DFT-PBEsol gives Ga$_{2}$Al$_{2}$As$_{2}$PSb [P2, #3] an empirically predicted hardness H$_{V}$ of 5.888 GPa, a polycrystalline P-wave velocity of 5.241 km s⁻¹, a transverse sound velocity v$_{t}$ of the polycrystalline aggregate of 2.986 km s⁻¹ and a θ$_{D}$ from the mean sound velocity of 344.7 K.